Calculated properties

AuGeTe in Pmn21, no. 31 / optB86b-vdW / cell volume 153.6 Å³ / number of atoms in the cell 6
BaLa7As6TeS in Pmmm, no. 47 / r²SCAN+rVV10 / cell volume 970.9 Å³ / number of formula units Z 2
Ni2PtAgCu4 in Pmm2 / hybrid DFT (HSE06) / cell volume 101.5 Å³ / number of formula units Z 1
SrPb2NpO6 in R3 / DFT (r2SCAN) / cell volume (hexagonal axes) 500.7 Å³ / number of formula units Z 3
In3AlP4 in P-4m2, no. 115 / DFT (PBE) / cell volume 198.0 Å³ / number of formula units Z 1
Pb2CdV6O18 in R3m / PBE+U / cell volume (hexagonal axes, Z = 3) 1025 Å³
Ag2CdGeS4 in I-42m, no. 121 / DFT (PBEsol) / cell volume (Z = 2) 357.2 Å³
Zn2SnSiBiAs3 in P1, no. 1 / SevenNet-l3i5 (machine-learned potential) / cell volume 212.4 Å³ / number of atoms in the cell 8
LuRu2B2 in I4/mmm, no. 139 / OFR2 / cell volume 140.0 Å³ / number of atoms in the cell 10
Cu4In3Sn3BiSb in Pm, no. 6 / MACE-MPA-0 (machine-learned potential) / cell volume (Z = 2) 562.5 Å³
LaYO3 (lanthanum yttriate) in P-6m2, no. 187 / DFT (r2SCAN) / cell volume (Z = 1) 103.2 Å³ / volume per atom 20.65 Å³
LaCoAl in Pbcm, no. 57 / PET-OMat-S (machine-learned potential) / cell volume 240.0 Å³ / number of formula units Z 4
AlPtNi12Cu2 in I4/mmm, no. 139 / MACE-MPA-0 (machine-learned potential) / cell volume 367.3 Å³ / number of atoms in the cell 32
Nb4Cu3 in P6/mmm, no. 191 / DFT (r2SCAN) / cell volume (7 atoms) 106.4 Å³ / volume per atom 15.20 Å³
rock-salt CsCl in Fm-3m / DFT (PBE) / cell volume 352.4 Å³ / number of atoms in the cell 8
YScSi2O7 in C2 / DFT (r2SCAN) / cell volume 267.4 Å³ / number of atoms in the cell 22
Cd30InRuTe24Se8 in Cmm2, no. 35 / r²SCAN+rVV10 / cell volume 4198 Å³ / number of formula units Z 2
La2TlIn in P4/mmm, no. 123 / DFT (r2SCAN) / cell volume 125.0 Å³ / number of atoms in the cell 4 / volume per atom 31.24 Å³
ilmenite-type NiMnO3 / DFT (r2SCAN) / cell volume (hexagonal axes, Z = 6) 279.0 Å³
Sc2GeSe in Fmmm, no. 69 / DFT (r2SCAN) / cell volume (64 atoms) 1339 Å³ / volume per atom 20.92 Å³
(NH4)3RbSn4Cl12 in P1 / r²SCAN+rVV10 / cell volume (Z = 1) 638.1 Å³
ReCrO6 in P4/mmm, no. 123 / DFT (PBE) (remark: doubtful) / cell volume 102.1 Å³ / number of atoms in the cell 8
ordered Sn0.5Ge0.5Se in Pmn21, no. 31 / DFT-LDA / cell volume 186.2 Å³ / number of atoms in the cell 8
Ga2Al4Sb5P in P3m1, no. 156 / DFT (PBEsol) / cell volume 330.0 Å³ / number of formula units Z 1 / volume per atom 27.50 Å³
CdS (cadmium monosulfide) in P63mc, no. 186 / DFT (r2SCAN) / cell volume (Z = 6) 304.7 Å³
Gd7Ni5In6Ge3 in P-6, no. 174 / PBE+U / cell volume (21 atoms) 450.7 Å³
W2ReSSe5 in Cm, no. 8 / rev-vdW-DF2 / cell volume (Z = 2) 358.9 Å³
KAgVO3 in Cmcm, no. 63 / PBE+U / cell volume 378.0 Å³ / number of formula units Z 4
Y5Ni2Tl in I4/mcm, no. 140 / DFT (r2SCAN) / cell volume 793.9 Å³ / number of atoms in the cell 32
CsAs4F13 in I-4, no. 82 / PBE+D3(BJ) / cell volume (36 atoms) 616.6 Å³
Lu2Si2O7 in C2/m / DFT (PBE) / cell volume (Z = 2) 279.0 Å³
K3AsP2 in C2/c, no. 15 / DFT (PBEsol) / cell volume (24 atoms) 769.0 Å³ / volume per atom 32.04 Å³